Compound & Symmetry & System & Functional & Remark & Result \\
\hline
PdAs3 & Im-3, cubic & - & r2SCAN meta-GGA & - & volume 20.5 Å³/atom \\
SiO2(100) [I-42d]/cubic InP(110) & - & - & r²SCAN+rVV10 with HSE06 band edges & - & valence band offset ΔEv (positive if lower in InP) -3.90 eV; conduction band offset ΔEc (positive if lower in InP) 2.55 eV \\
PuCoZnO6 & P-31c, trigonal & - & r²SCAN+U & - & volume 10.9 Å³/atom \\
CuScSnSe3 & P21/m & - & r2SCAN meta-GGA & - & B/G 1.83; longitudinal wave velocity 3.60 km/s; transverse elastic wave velocity vt 2.02 km/s; Debye sound velocity vD 2.25 km/s; θD 237 K; κL,min 0.53 W m⁻¹ K⁻¹ \\
Ga3Co3Ge & R-3m, rhombohedral & - & r2SCAN meta-GGA & - & volume 12.9 Å³/atom \\
zinc blende ZnS & - & antimony dopant on a sulfur site & DD-RSH-CAM & - & no-phonon line energy for electron trapping by the defect in charge state 0 2.23 eV; reorganisation energy λ for electron capture by a centre of charge 0 0.51 eV; mean phonon energy Eph for capture of an electron by the 0 charge state 29 meV; Huang–Rhys factor S (lower bound, electron capture, q = 0) 17.4; classical barrier for nonradiative electron capture in the 0 charge state 1.45 eV; vertical emission energy for radiative electron capture by the 0 state 1.72 eV \\
tin dioxide (SnO2) & Pbca, orthorhombic & (001) plane strained biaxially by +1.5% & rigid-ion Morse (force field) & - & energy difference ΔE with respect to the unstrained lattice 5.146 meV/atom; mean in-plane normal stress in the tension-positive convention 4.815 GPa \\
LaLi2Se2 & P-3m1, trigonal & - & r²SCAN+rVV10 & - & E_form -1.75 eV atom⁻¹ \\
Fm-3m PrH2(110) on I4mm BaSrTi2O6(100) [perovskite (110)] & - & - & r²SCAN+rVV10 & - & d_min (film–substrate) 2.37 Å; potential step due to the interface dipole -1.89 eV \\
Ca2NI(0001) slab & R-3m, rhombohedral & - & r²SCAN+rVV10 & may be polar & specific surface energy 1.25 J/m2 \\
Hg2K3Cl7 & I4/mmm, tetragonal & - & r²SCAN+rVV10 & - & calculated smallest direct band-gap energy Eg,dir 2.22 eV; calculated Eg (with SOC) 0.97 eV \\
Pd2Ni & Immm, orthorhombic & - & r2SCAN meta-GGA & - & calculated electronic band gap 0.00 eV \\